Computed values

NbTaN2 [P3m1, #156] was studied in SevenNet-0 (machine-learned potential), where its unit cell volume equals 159.8 Å³, its number of formula units Z equals 3 and its volume per atom equals 13.31 Å³.
Ga7BAs8 [Pm, #6] was studied in r2SCAN, where its volume of the conventional unit cell equals 342.8 Å³, its number of formula units Z equals 1 and its volume per atom equals 21.42 Å³.
ZnSr2O2Cl2 [C2/m, #12] was studied in PBEsol, where its cell volume (14 atoms) equals 278.4 Å³.
PtGe2O6 [P21/c] was studied in r2SCAN, where its cell volume V (18 atoms) equals 177.1 Å³.